Simulation summary

AM05 gives rock-salt sodium bromide a conventional cell volume of 218.7 Å³ and a number of atoms in the cell of 8. HSE06 predicts that Cd4SSe3 [Pm] has a volume of the conventional unit cell of 224.7 Å³ and a number of formula units Z of 1. LDA gives β-LiAl [Fd-3m] a conventional cell volume of 244.8 Å³, a number of formula units Z of 8 and a volume per atom of 15.30 Å³. r2SCAN predicts that TaCo4Al3 [P4/mmm] has a unit cell volume (Z = 1) of 95.10 Å³.